Zr2MoP2 [P4/mbm] by r2SCAN → cell volume V 164.5 Å³, number of formula units Z 2
rhombohedral LaFCl₂ [R3m] by rVV10 → unit-cell volume (hexagonal axes) 287.1 Å³, number of formula units Z 3, volume per atom 23.93 Å³
LiZn2ScO4 [I-42m] by r2SCAN → cell volume (16 atoms) 191.8 Å³, volume per atom 11.99 Å³
monoclinic Cs₄AgF₅ [C2/m] by SevenNet-l3i5 (machine-learned potential) → conventional cell volume 615.1 Å³, number of formula units Z 2
monoclinic C₄H₄As₈ [P2₁/c] by SevenNet-l3i5+D3(BJ) (machine-learned potential) (remark: doubtful: it relaxed to a cell whose proportions differ from the given one's by over 8%) → unit-cell volume 524.4 Å³, number of formula units Z 2
monoclinic Sn₄Ge₃C [Cm] by PET-OMAD-S (machine-learned potential) → unit cell volume (Z = 2) 396.4 Å³
trigonal Li₇Pt₂ [P3̄1m] by HSE06 → volume of the unit cell (Z = 1) 139.7 Å³
rhombohedral Ga₂B₂P₃Sb [R3m] by PBEsol → unit-cell volume (hexagonal axes) 416.0 Å³, number of atoms in the cell 24